Computed values

| Crystal | Space group | Functional | Energy of mixing ΔE_mix (reference states: In4AlSb5 and In4AlBi5, both in space group I-4) [meV/atom] |
|---|---|---|---|
| Bi2AlIn4Sb3 | P1, No. 1 | r²SCAN | 2.114 |